First-principles data

- L12 TaRh3: the Boltzmann equation for a metal (r2SCAN, scaled by Ziman's formula, with PBEsol's spin-orbit correction) phonon-limited resistivity at 77 K by Ziman's formula 1.12 μΩ cm